r2SCAN with HSE06 band edges gives cobalt substituting for lithium (CoLi) in cation-ordered rock-salt Li3NbO4 (remark: further charges may be stable) a FWHM at 300 K of the luminescence from hole capture by a centre of charge 0 of 0.65 eV.
r2SCAN+rVV10 gives Sr8NiCu2 in C2/m a local magnetic moment on Ni of 0.07 μB.
r²SCAN predicts that RhPtZn3Sn2 in P63/mmc has a Rh–Zn nearest-neighbor distance of 2.47 Å, a nearest-neighbour Zn–Zn distance of 2.51 Å, a Pt–Zn nearest-neighbor distance of 2.65 Å and a Rh–Sn nearest-neighbor distance of 2.72 Å.
r²SCAN gives a neutral zinc vacancy defect (VZn) in Ca2AuZn7 in P-4m2 (site 1b at 0.5 0.5 0, Zn-rich) an unrelaxed formation energy E_f of 0.88 eV.